r2SCAN+rVV10 run on Sm2Cu2Cd in P4/mbm finished: cell volume V = 215.0 Å³, number of formula units Z = 2
r²SCAN run on Li3MnCuAs2 in P63mc finished: cell volume V = 228.8 Å³, number of formula units Z = 2